- cubic ZnPdScY [F4̄3m]: r²SCAN CIE 1976 lightness 72, CIE a* 4, CIELAB b* (+ yellow, − blue) 25, CIE 1976 a,b chroma 25
- tetragonal Al₄GaAg₃La₂ [P4̄m2]: r²SCAN CIE 1976 lightness 79, CIE a* 1, CIELAB b* (+ yellow, − blue) 1, CIE 1976 a,b chroma 1